Computed values

Calculations on BaIrSiO6 (P312) (with the lattice vectors of BaIrGeO6) with hybrid DFT (HSE06) (remark: doubtful) yield a computed band gap Eg of 0.92 eV. With DFT (r2SCAN), we obtain for MnHf3Se6 (R-3) a density of states at the Fermi level with spin-orbit coupling of 0.30 per eV per atom. Calculations on InZrAg (P6_3/mmc) with hybrid DFT (HSE06) yield a lowest ω_opt(Γ) (< 0 if imaginary) of 58.78 cm^-1. With DFT-PBEsol, we obtain for MgZrNi2 (Amm2) a lowest ω_opt(Γ) (< 0 if imaginary) of 138.9 cm^-1. With DFT (r2SCAN), we obtain for TaCoNiRu (Pmmm) an atomic volume of 13.0 A^3/atom. With r2SCAN+U+rVV10 and HSE06, we obtain for C4H8MnN2O6 (C2/c) a static dielectric constant of 4.7. With r2SCAN+rVV10 with HSE06 band edges, we obtain for Li_i in yttrium sesquitelluride (R-3m) (at the chemical potential limit most favorable to the defect) a defect formation energy of the +1 charge state for EF at the valence band edge of -0.76 eV and a defect formation energy of the 0 charge state for EF at the valence band edge of 0.72 eV. With hybrid DFT (HSE06), we obtain for I-42d ZnSnP2(110) on F-43m ZnS(110) (remark: not checked against measurements) a VBO (ZnSnP2 relative to ZnS) of 1.24 eV and a CBO (ZnSnP2 relative to ZnS) of -0.44 eV.